When rubidium aluminum oxide (RbAlO2) (space group Fd-3m) is calculated with LDA, the cell volume V (32 atoms) is 508.5 Å³.
When Sc3Os3Ge2B (space group Pnma) is calculated with r²SCAN, the cell volume V is 563.0 Å³ and the number of atoms in the cell is 36.
When indium nickel arsenide (In2Ni3As) (space group R-3m) is calculated with PBEsol, the cell volume V (hexagonal axes, 18 atoms) is 260.2 Å³.
When hafnium tantalum silicide (HfTaSi4) (space group F222) is calculated with PBE, the cell volume V (24 atoms) is 370.2 Å³.
When hcp Fe is calculated with PBE (remark: doubtful), the cell volume V (2 atoms) is 20.33 Å³.
We ran PBEsol on fluorite-type BiO2 and found that its cell volume V is 162.2 Å³, its number of atoms in the cell is 12 and its volume per atom is 13.51 Å³.
When strontium hafnium zirconium oxide (Sr2HfZrO6) (space group I4/m) is calculated with LDA, the cell volume V is 264.3 Å³ and the number of formula units Z is 2.
We ran r²SCAN on AlTa6C3S6 (space group C2/m) and found that its cell volume V is 487.7 Å³ and its number of formula units Z is 2.